[lab-measured] Ta2Be (CuAl2 type, I4/mcm, 12 atoms per cell): cell volume = 175.9 Å³